We ran r2SCAN+U on Gd2Cu(SeO3)4 (#14) and found that its average Bader volume of Gd is 14.1 Å3, its average Bader volume of Cu is 13.6 Å3, its average Bader volume of Se is 17.3 Å3 and its average Bader volume of O is 13.8 Å3.

When La5RhIr2 (#63) is calculated with DFT (r2SCAN), the average Bader volume of La is 31.2 Å3, the average Bader volume of Rh is 37.1 Å3 and the average Bader volume of Ir is 37.9 Å3.

We ran DFT (r2SCAN) on ScCoSb (P-62m) and found that its unscreened plasma frequency is 1.34 eV, its rms electron group velocity at E_F is 2.71 ×10⁵ m/s, its electrical resistivity times electron MFP is 77.0 ×10⁻¹⁶ Ω m², its smallest principal plasma frequency is 1.22 eV, its ω_p,max is 1.55 eV and its best-axis ρλ is 60.6 ×10⁻¹⁶ Ω m².

We ran DFT (r2SCAN) on YPd2Sn (#225) and found that its average on-site harmonic force constant for yttrium is 127 N/m, its average on-site harmonic force constant for palladium is 39 N/m and its average on-site harmonic force constant for tin is 94 N/m.